{"formula": "Zn8HfSc2", "sg": "#12", "xc": "r²SCAN", "plasma frequency [eV]": 3.75, "rms Fermi velocity [×10⁵ m/s]": 4.49, "resistivity times mean free path [×10⁻¹⁶ Ω m²]": 16.9, "lowest plasma frequency [eV]": 3.01, "highest plasma frequency [eV]": 4.32, "resistivity times mean free path along best axis [×10⁻¹⁶ Ω m²]": 13.4}
{"formula": "Ca3MgIn", "sg": "Cmcm", "xc": "r²SCAN", "plasma frequency [eV]": 3.23, "rms Fermi velocity [×10⁵ m/s]": 4.71, "resistivity times mean free path [×10⁻¹⁶ Ω m²]": 23.6, "lowest plasma frequency [eV]": 3.11, "highest plasma frequency [eV]": 3.41, "resistivity times mean free path along best axis [×10⁻¹⁶ Ω m²]": 22.8}
{"formula": "SrZnAl", "sg": "Cmce", "xc": "r²SCAN", "plasma frequency [eV]": 4.02, "rms Fermi velocity [×10⁵ m/s]": 5.06, "resistivity times mean free path [×10⁻¹⁶ Ω m²]": 16.8, "lowest plasma frequency [eV]": 3.65, "highest plasma frequency [eV]": 4.24, "resistivity times mean free path along best axis [×10⁻¹⁶ Ω m²]": 15.1}
{"formula": "YNiBC", "sg": "P4/nmm", "xc": "r²SCAN", "plasma frequency [eV]": 3.37, "rms Fermi velocity [×10⁵ m/s]": 5.71, "resistivity times mean free path [×10⁻¹⁶ Ω m²]": 26.4, "lowest plasma frequency [eV]": 3.26, "highest plasma frequency [eV]": 3.43, "resistivity times mean free path along best axis [×10⁻¹⁶ Ω m²]": 26.4}
{"formula": "PtMgLa", "sg": "#62", "xc": "r²SCAN", "plasma frequency [eV]": 3.28, "rms Fermi velocity [×10⁵ m/s]": 3.92, "resistivity times mean free path [×10⁻¹⁶ Ω m²]": 19.3, "lowest plasma frequency [eV]": 2.51, "highest plasma frequency [eV]": 3.88, "resistivity times mean free path along best axis [×10⁻¹⁶ Ω m²]": 13.5}
{"formula": "La6SbAs2P3", "sg": "#12", "xc": "r2SCAN+rVV10", "plasma frequency [eV]": 0.67, "rms Fermi velocity [×10⁵ m/s]": 3.54, "resistivity times mean free path [×10⁻¹⁶ Ω m²]": 411, "lowest plasma frequency [eV]": 0.61, "highest plasma frequency [eV]": 0.74, "resistivity times mean free path along best axis [×10⁻¹⁶ Ω m²]": 332}
{"formula": "YMg5Pd6", "sg": "P2/m", "xc": "r²SCAN", "plasma frequency [eV]": 5.50, "rms Fermi velocity [×10⁵ m/s]": 6.86, "resistivity times mean free path [×10⁻¹⁶ Ω m²]": 11.9, "lowest plasma frequency [eV]": 4.69, "highest plasma frequency [eV]": 5.92, "resistivity times mean free path along best axis [×10⁻¹⁶ Ω m²]": 10.2}
{"formula": "Hg5Sb2Br5", "sg": "#2", "xc": "r2SCAN+rVV10", "plasma frequency [eV]": 3.12, "rms Fermi velocity [×10⁵ m/s]": 9.79, "resistivity times mean free path [×10⁻¹⁶ Ω m²]": 50.0, "lowest plasma frequency [eV]": 0.45, "highest plasma frequency [eV]": 5.29, "resistivity times mean free path along best axis [×10⁻¹⁶ Ω m²]": 17.4}
{"formula": "Zr12Co5Bi", "sg": "Immm", "xc": "r²SCAN", "plasma frequency [eV]": 1.70, "rms Fermi velocity [×10⁵ m/s]": 1.76, "resistivity times mean free path [×10⁻¹⁶ Ω m²]": 33.0, "lowest plasma frequency [eV]": 1.66, "highest plasma frequency [eV]": 1.76, "resistivity times mean free path along best axis [×10⁻¹⁶ Ω m²]": 31.1}
{"formula": "Sr2Pd6SiSb", "sg": "C2/m", "xc": "r²SCAN", "plasma frequency [eV]": 2.95, "rms Fermi velocity [×10⁵ m/s]": 4.25, "resistivity times mean free path [×10⁻¹⁶ Ω m²]": 26.0, "lowest plasma frequency [eV]": 2.34, "highest plasma frequency [eV]": 3.33, "resistivity times mean free path along best axis [×10⁻¹⁶ Ω m²]": 20.9}
{"formula": "Cu3Si", "sg": "#194", "xc": "r²SCAN", "plasma frequency [eV]": 7.09, "rms Fermi velocity [×10⁵ m/s]": 9.44, "resistivity times mean free path [×10⁻¹⁶ Ω m²]": 9.48, "lowest plasma frequency [eV]": 6.83, "highest plasma frequency [eV]": 7.59, "resistivity times mean free path along best axis [×10⁻¹⁶ Ω m²]": 8.34}
{"formula": "CuIr2Rh", "sg": "#12", "xc": "r²SCAN", "plasma frequency [eV]": 6.09, "rms Fermi velocity [×10⁵ m/s]": 5.24, "resistivity times mean free path [×10⁻¹⁶ Ω m²]": 7.82, "lowest plasma frequency [eV]": 3.55, "highest plasma frequency [eV]": 7.41, "resistivity times mean free path along best axis [×10⁻¹⁶ Ω m²]": 5.50}
{"formula": "Mg5Rh2AgIn2", "sg": "P4/mbm", "xc": "r²SCAN", "plasma frequency [eV]": 4.14, "rms Fermi velocity [×10⁵ m/s]": 6.17, "resistivity times mean free path [×10⁻¹⁶ Ω m²]": 19.8, "lowest plasma frequency [eV]": 2.95, "highest plasma frequency [eV]": 5.84, "resistivity times mean free path along best axis [×10⁻¹⁶ Ω m²]": 10.6}
{"formula": "AlCuPdLa", "sg": "#160", "xc": "r²SCAN", "plasma frequency [eV]": 4.93, "rms Fermi velocity [×10⁵ m/s]": 5.53, "resistivity times mean free path [×10⁻¹⁶ Ω m²]": 12.8, "lowest plasma frequency [eV]": 3.12, "highest plasma frequency [eV]": 5.62, "resistivity times mean free path along best axis [×10⁻¹⁶ Ω m²]": 10.2}
{"formula": "Pd5Mg2As", "sg": "#55", "xc": "r²SCAN", "plasma frequency [eV]": 3.50, "rms Fermi velocity [×10⁵ m/s]": 4.29, "resistivity times mean free path [×10⁻¹⁶ Ω m²]": 18.9, "lowest plasma frequency [eV]": 3.06, "highest plasma frequency [eV]": 3.79, "resistivity times mean free path along best axis [×10⁻¹⁶ Ω m²]": 16.1}
{"formula": "Ca2Pd4Sb3", "sg": "Cmce", "xc": "r²SCAN", "plasma frequency [eV]": 3.36, "rms Fermi velocity [×10⁵ m/s]": 5.29, "resistivity times mean free path [×10⁻¹⁶ Ω m²]": 25.4, "lowest plasma frequency [eV]": 3.12, "highest plasma frequency [eV]": 3.66, "resistivity times mean free path along best axis [×10⁻¹⁶ Ω m²]": 22.3}
{"formula": "CuY3", "sg": "#63", "xc": "r²SCAN", "plasma frequency [eV]": 1.94, "rms Fermi velocity [×10⁵ m/s]": 2.28, "resistivity times mean free path [×10⁻¹⁶ Ω m²]": 32.6, "lowest plasma frequency [eV]": 1.28, "highest plasma frequency [eV]": 2.55, "resistivity times mean free path along best axis [×10⁻¹⁶ Ω m²]": 20.0}
{"formula": "Y5Rh3", "sg": "P-1", "xc": "r²SCAN", "plasma frequency [eV]": 1.89, "rms Fermi velocity [×10⁵ m/s]": 2.07, "resistivity times mean free path [×10⁻¹⁶ Ω m²]": 31.2, "lowest plasma frequency [eV]": 1.75, "highest plasma frequency [eV]": 1.99, "resistivity times mean free path along best axis [×10⁻¹⁶ Ω m²]": 28.6}
{"formula": "Pt4Ca2LiSi3", "sg": "#115", "xc": "r²SCAN", "plasma frequency [eV]": 4.38, "rms Fermi velocity [×10⁵ m/s]": 5.19, "resistivity times mean free path [×10⁻¹⁶ Ω m²]": 13.9, "lowest plasma frequency [eV]": 3.29, "highest plasma frequency [eV]": 4.84, "resistivity times mean free path along best axis [×10⁻¹⁶ Ω m²]": 11.1}
{"formula": "Y2PdPt5", "sg": "Pbam", "xc": "r²SCAN", "plasma frequency [eV]": 4.23, "rms Fermi velocity [×10⁵ m/s]": 4.38, "resistivity times mean free path [×10⁻¹⁶ Ω m²]": 14.3, "lowest plasma frequency [eV]": 3.95, "highest plasma frequency [eV]": 4.46, "resistivity times mean free path along best axis [×10⁻¹⁶ Ω m²]": 13.3}
{"formula": "MgCuAl3", "sg": "P21/m", "xc": "r²SCAN", "plasma frequency [eV]": 6.48, "rms Fermi velocity [×10⁵ m/s]": 9.36, "resistivity times mean free path [×10⁻¹⁶ Ω m²]": 11.9, "lowest plasma frequency [eV]": 5.50, "highest plasma frequency [eV]": 7.09, "resistivity times mean free path along best axis [×10⁻¹⁶ Ω m²]": 10.0}
{"formula": "Ga2ZnLa4", "sg": "#166", "xc": "r²SCAN", "plasma frequency [eV]": 2.48, "rms Fermi velocity [×10⁵ m/s]": 2.74, "resistivity times mean free path [×10⁻¹⁶ Ω m²]": 23.3, "lowest plasma frequency [eV]": 2.47, "highest plasma frequency [eV]": 2.50, "resistivity times mean free path along best axis [×10⁻¹⁶ Ω m²]": 23.1}
{"formula": "Rh2GeAs", "sg": "Pmn21", "xc": "r²SCAN", "plasma frequency [eV]": 3.61, "rms Fermi velocity [×10⁵ m/s]": 6.97, "resistivity times mean free path [×10⁻¹⁶ Ω m²]": 26.8, "lowest plasma frequency [eV]": 2.45, "highest plasma frequency [eV]": 4.84, "resistivity times mean free path along best axis [×10⁻¹⁶ Ω m²]": 14.9}
{"formula": "AgTeSe2", "sg": "I4/mmm", "xc": "r²SCAN", "plasma frequency [eV]": 7.09, "rms Fermi velocity [×10⁵ m/s]": 9.60, "resistivity times mean free path [×10⁻¹⁶ Ω m²]": 10.6, "lowest plasma frequency [eV]": 7.09, "highest plasma frequency [eV]": 7.11, "resistivity times mean free path along best axis [×10⁻¹⁶ Ω m²]": 10.4}